Hf2RhIr in Cmcm / r2SCAN / zz component of the Rh electric-field-gradient tensor in its principal axis system: -7.85 ×10²¹ V/m² / rhodium electric field gradient (EFG) asymmetry parameter: 0.74
NaZnUN3 in P21/m / r2SCAN / zz component of the Na electric-field-gradient tensor in its principal axis system: -1.00 ×10²¹ V/m² / sodium electric field gradient (EFG) asymmetry parameter: 0.37 / Na quadrupolar coupling constant C_Q (absolute value): 2.53 MHz / highest NQR transition frequency for Na: 1.29 MHz / zz component of the Zn electric-field-gradient tensor in its principal axis system: -12.8 ×10²¹ V/m² / zinc electric field gradient (EFG) asymmetry parameter: 0.27
AgBiSn2S4 in P2/m / r2SCAN / zz component of the Ag electric-field-gradient tensor in its principal axis system: 0.51 ×10²¹ V/m² / silver electric field gradient (EFG) asymmetry parameter: 0.89 / zz component of the Bi electric-field-gradient tensor in its principal axis system: -10.8 ×10²¹ V/m² / bismuth electric field gradient (EFG) asymmetry parameter: 0.21 / Bi quadrupolar coupling constant C_Q (absolute value): 111 MHz / highest NQR transition frequency for Bi: 18.4 MHz
Li2CrO2 in Immm / r2SCAN+U / zz component of the Li electric-field-gradient tensor in its principal axis system: -0.159 ×10²¹ V/m² / lithium electric field gradient (EFG) asymmetry parameter: 0.40 / Li quadrupolar coupling constant C_Q (absolute value): 0.153 MHz / highest NQR transition frequency for Li: 0.079 MHz / zz component of the Cr electric-field-gradient tensor in its principal axis system: 8.55 ×10²¹ V/m² / chromium electric field gradient (EFG) asymmetry parameter: 0.04
Mg2Au4Al3 in Cmce / r2SCAN / zz component of the Mg electric-field-gradient tensor in its principal axis system: -1.33 ×10²¹ V/m² / magnesium electric field gradient (EFG) asymmetry parameter: 0.62 / Mg quadrupolar coupling constant C_Q (absolute value): 6.42 MHz / highest NQR transition frequency for Mg: 1.81 MHz
C13H9I4N in P-1 / r2SCAN+rVV10 / zz component of the N electric-field-gradient tensor in its principal axis system: -2.38 ×10²¹ V/m² / nitrogen electric field gradient (EFG) asymmetry parameter: 0.22 / N quadrupolar coupling constant C_Q (absolute value): 1.18 MHz / highest NQR transition frequency for N: 0.947 MHz
Rh2HfGe in Cmcm / r2SCAN / zz component of the Ge electric-field-gradient tensor in its principal axis system: 6.96 ×10²¹ V/m² / germanium electric field gradient (EFG) asymmetry parameter: 0.82 / Ge quadrupolar coupling constant C_Q (absolute value): 33.0 MHz / highest NQR transition frequency for Ge: 5.18 MHz
C15H8F2O in Pmn21 / r2SCAN+rVV10 / zz component of the O electric-field-gradient tensor in its principal axis system: -14.2 ×10²¹ V/m² / oxygen electric field gradient (EFG) asymmetry parameter: 0.46 / O quadrupolar coupling constant C_Q (absolute value): 8.76 MHz / highest NQR transition frequency for O: 2.53 MHz / zz component of the F electric-field-gradient tensor in its principal axis system: 27.0 ×10²¹ V/m² / fluorine electric field gradient (EFG) asymmetry parameter: 0.21
KCrO3(IO3) in P21/c / r2SCAN+rVV10 / zz component of the K electric-field-gradient tensor in its principal axis system: 1.53 ×10²¹ V/m² / potassium electric field gradient (EFG) asymmetry parameter: 1 / K quadrupolar coupling constant C_Q (absolute value): 2.22 MHz / highest NQR transition frequency for K: 1.28 MHz / zz component of the Cr electric-field-gradient tensor in its principal axis system: 4.49 ×10²¹ V/m² / chromium electric field gradient (EFG) asymmetry parameter: 0.23
C16H12Cl2N4Zn in P-1 / r2SCAN+rVV10 / zz component of the Zn electric-field-gradient tensor in its principal axis system: 2.90 ×10²¹ V/m² / zinc electric field gradient (EFG) asymmetry parameter: 0.50 / Zn quadrupolar coupling constant C_Q (absolute value): 8.55 MHz / highest NQR transition frequency for Zn: 2.46 MHz
Li3PuSe3 in R-3 / r2SCAN / zz component of the Li electric-field-gradient tensor in its principal axis system: -0.032 ×10²¹ V/m² / lithium electric field gradient (EFG) asymmetry parameter: 0.29 / Li quadrupolar coupling constant C_Q (absolute value): 0.031 MHz / highest NQR transition frequency for Li: 0.016 MHz / zz component of the Se electric-field-gradient tensor in its principal axis system: 3.64 ×10²¹ V/m² / selenium electric field gradient (EFG) asymmetry parameter: 0.50
La8AsTe4S3 in R-3m / r2SCAN+rVV10 / zz component of the As electric-field-gradient tensor in its principal axis system: 0.50 ×10²¹ V/m² / arsenic electric field gradient (EFG) asymmetry parameter: 0.00 / As quadrupolar coupling constant C_Q (absolute value): 3.78 MHz / highest NQR transition frequency for As: 1.89 MHz / zz component of the S electric-field-gradient tensor in its principal axis system: 0.27 ×10²¹ V/m² / sulfur electric field gradient (EFG) asymmetry parameter: 0.54
Sr2Rh3Pt in R-3m / r2SCAN / zz component of the Sr electric-field-gradient tensor in its principal axis system: -0.20 ×10²¹ V/m² / strontium electric field gradient (EFG) asymmetry parameter: 0.00 / Sr quadrupolar coupling constant C_Q (absolute value): 1.44 MHz / highest NQR transition frequency for Sr: 0.240 MHz
Y2RuGa in P4/mmm / r2SCAN / zz component of the Ga electric-field-gradient tensor in its principal axis system: -0.49 ×10²¹ V/m² / gallium electric field gradient (EFG) asymmetry parameter: 0.00 / Ga quadrupolar coupling constant C_Q (absolute value): 2.01 MHz / highest NQR transition frequency for Ga: 1.01 MHz
K2Ce(PO4)2 in P21/c / r2SCAN / zz component of the Ce electric-field-gradient tensor in its principal axis system: 11.9 ×10²¹ V/m² / cerium electric field gradient (EFG) asymmetry parameter: 0.88
BaY2Mg9 in R-3m / r2SCAN / zz component of the Ba electric-field-gradient tensor in its principal axis system: -1.14 ×10²¹ V/m² / barium electric field gradient (EFG) asymmetry parameter: 0.00 / Ba quadrupolar coupling constant C_Q (absolute value): 6.52 MHz / highest NQR transition frequency for Ba: 3.26 MHz